Simulation summary

r²SCAN gives GdCmO3 in #164 a volume of the conventional unit cell of 146.2 Å³ and a number of atoms in the cell of 10.

r2SCANh gives Bi3Nb12SbO36 in #8 a volume of the conventional unit cell of 1372 Å³ and a number of atoms in the cell of 104.

SevenNet-l3i5 (machine-learned potential) predicts that Zn3Hg3S5Se in #1 has a volume of the conventional unit cell (12 atoms) of 287.4 Å³.

r²SCAN gives B28C3 in P1 a volume of the conventional unit cell of 223.2 Å³ and a number of formula units Z of 1.

r²SCAN gives Mn2Au2Al in #139 a volume of the conventional unit cell (10 atoms) of 157.9 Å³.

r2SCAN+SOC predicts that Ti2AgCu in #99 has a volume of the conventional unit cell of 61.84 Å³, a number of formula units Z of 1 and a volume per atom of 15.46 Å³.

PBEsol predicts that Si3CGe2 in #8 has a volume of the conventional unit cell of 406.9 Å³ and a number of atoms in the cell of 24.

LDA gives InBr in #63 a volume of the conventional unit cell of 227.1 Å³ and a number of atoms in the cell of 8.

PBE predicts that Cr3Si-type Nb3Os has a volume of the conventional unit cell of 137.2 Å³ and a number of formula units Z of 2.

HSE12s+SOC predicts that ScPdCuSn in #216 has a volume of the conventional unit cell of 272.3 Å³ and a number of formula units Z of 4.

HSEsol predicts that Cs2AgInCl6 double perovskite in #225 has a volume of the conventional unit cell (40 atoms) of 1124 Å³ and a volume per atom of 28.11 Å³.

PBEsol predicts that MnS in R-3m has a volume of the conventional unit cell (hexagonal axes, 6 atoms) of 95.71 Å³.

PET-MAD-S 1.6 (machine-learned potential) gives ZnTiBr6 in #148 a volume of the conventional unit cell (hexagonal axes) of 634.3 Å³ and a number of atoms in the cell of 24.

LDA predicts that Cs2SbF5 in Cmcm has a volume of the conventional unit cell of 627.3 Å³, a number of formula units Z of 4 and a volume per atom of 19.60 Å³.

PBE gives Sr4MgZnB4O12 in #12 a volume of the conventional unit cell (44 atoms) of 518.5 Å³.

r2SCAN+rVV10 gives Sc4C3 in #220 a volume of the conventional unit cell (28 atoms) of 370.4 Å³.

r²SCAN predicts that In2O3 in #62 has a volume of the conventional unit cell of 237.8 Å³ and a number of atoms in the cell of 20.

rSCAN predicts that hcp Hf has a volume of the conventional unit cell of 44.70 Å³, a number of atoms in the cell of 2 and a volume per atom of 22.35 Å³.

r²SCAN gives RbAuCl4 in P21/c a volume of the conventional unit cell (Z = 4) of 729.0 Å³.

r2SCAN+rVV10 predicts that NaLiHgGe in #11 has a volume of the conventional unit cell of 176.7 Å³, a number of formula units Z of 2 and a volume per atom of 22.09 Å³.

MACE-MPA-0 (machine-learned potential) gives Hf2AlSi2 in Immm a volume of the conventional unit cell (Z = 2) of 165.3 Å³.

PET-MAD-S 1.6 (machine-learned potential) gives V5Cu in #10 a volume of the conventional unit cell (6 atoms) of 77.58 Å³.

PBEsol predicts that AgSn in #123 has a volume of the conventional unit cell (2 atoms) of 41.62 Å³ and a volume per atom of 20.81 Å³.

MACE-MPA-0 (machine-learned potential) predicts that Cu8FeCo in #65 has a volume of the conventional unit cell of 238.8 Å³ and a number of formula units Z of 2.

LDA gives CdHgSSe in #46 a volume of the conventional unit cell of 845.8 Å³ and a number of atoms in the cell of 32.

PBEsol gives Cu4Hg2SiGeS4Se4 in P1 a volume of the conventional unit cell (16 atoms) of 333.8 Å³.

PBEsol predicts that Zn2Ta3NbN8 in #166 has a volume of the conventional unit cell (hexagonal axes) of 493.3 Å³, a number of atoms in the cell of 42 and a volume per atom of 11.75 Å³.

r²SCAN gives Sn4Pb2STe5 in #156 a volume of the conventional unit cell (12 atoms) of 381.2 Å³ and a volume per atom of 31.76 Å³.

r²SCAN gives LuAG (Lu3Al5O12) a volume of the conventional unit cell (Z = 8) of 1685 Å³.

r²SCAN gives LuRuGe2 in #55 a volume of the conventional unit cell (Z = 12) of 822.7 Å³ and a volume per atom of 17.14 Å³.

r²SCAN predicts that TlTcO3 in #221 has a volume of the conventional unit cell of 61.75 Å³ and a number of atoms in the cell of 5.

PET-OMat-S (machine-learned potential) predicts that Co2VSi2 in #139 has a volume of the conventional unit cell of 125.1 Å³ and a number of formula units Z of 2.